With r²SCAN+U, we obtain for triclinic Mo5Fe3Co2Sr10O30 (#2) a dNN(Mo–O) of 1.89 angstrom, a dNN(Fe–O) of 2.04 angstrom, a dNN(Co–O) of 2.07 angstrom and a dNN(Sr–O) of 2.55 angstrom.